First-principles data

| compound | symmetry | functional | result |
|---|---|---|---|
| monoclinic Li₃Co(CO₃)(PO₄) | P2₁/m, no. 11 | r2SCAN+U | net magnetic moment μ 0.0 μB/atom |
| tetragonal ordered Ba₀.₅Sr₀.₅Te | P4/mmm, no. 123 | DFT (LDA) | bulk modulus B 37 GPa |